First-principles data

We ran r2SCAN+rVV10 on γ-selenium(IV) oxide and found that its shear modulus is 17.2 GPa, its Young's modulus is 43.6 GPa, its Poisson ratio is 0.27, its density is 4.42 g/cm³, its hydrostatic bulk modulus is 27.0 GPa and its universal anisotropy index is 2.9. When SeO2 (selenolite, tetragonal, P42/mbc) is measured, the density is 4.161 g/cm³ (299 K, X-ray diffraction). When LiBe2BO4 (Pnma) is calculated with r2SCAN meta-GGA, the shear modulus is 136 GPa and the Young's modulus is 332 GPa. When half-Heusler ScPdSb (F-43m) is calculated with r2SCAN meta-GGA, the shear modulus is 50.6 GPa, the Young's modulus is 132 GPa, the Poisson ratio is 0.30, the density is 7.11 g/cm³, the hydrostatic bulk modulus is 109 GPa and the universal anisotropy index is 0.22. When Y3Al2Ge2 (Immm) is calculated with r2SCAN meta-GGA, the shear modulus is 58.9 GPa, the Young's modulus is 142 GPa, the Poisson ratio is 0.20, the density is 4.90 g/cm³, the hydrostatic bulk modulus is 78.6 GPa and the universal anisotropy index is 0.32. When Y2MgCBi (P4/mmm) is calculated with r2SCAN meta-GGA, the shear modulus is 57.4 GPa, the Young's modulus is 139 GPa, the Poisson ratio is 0.21, the density is 6.42 g/cm³, the hydrostatic bulk modulus is 81.4 GPa and the universal anisotropy index is 0.05. We ran r2SCAN meta-GGA on Hf3FeCo8 (R3m) and found that its shear modulus is 78.0 GPa, its Young's modulus is 205 GPa, its Poisson ratio is 0.31, its density is 11.2 g/cm³, its hydrostatic bulk modulus is 185 GPa and its universal anisotropy index is 0.79. When MnCuAl2 (P4/mmm) is calculated with r2SCAN meta-GGA, the shear modulus is 66.4 GPa, the Poisson ratio is 0.26, the density is 5.39 g/cm³, the hydrostatic bulk modulus is 116 GPa and the universal anisotropy index is 2.1. We ran r2SCAN+U on TlCu3O2 (I4/mmm) and found that its shear modulus is 14 GPa and its Young's modulus is 37 GPa.